r2SCAN+rVV10 with HSE06 band edges run on orthorhombic Gd3GaO6(110)/trigonal BaMg2P2(10-11) interface (remark: 4f levels left out) finished: VBO (film relative to the substrate) = -2.79 eV, CBO (film relative to the substrate) = 0.779 eV
r2SCAN+rVV10 with HSE06 band edges run on Fm-3m KH(100) on Ia-3 Sc2O3(110) finished: VBO (film relative to the substrate) = 0.870 eV, CBO (film relative to the substrate) = -0.309 eV
r2SCAN+rVV10 with HSE06 band edges run on P63/mmc MoS2(0001) on P4/nmm BiOF(001) finished: VBO (film relative to the substrate) = 1.78 eV
r2SCAN+rVV10 with HSE06 band edges run on cubic BaS(100)/tetragonal BiOF(001) interface finished: VBO (film relative to the substrate) = 2.04 eV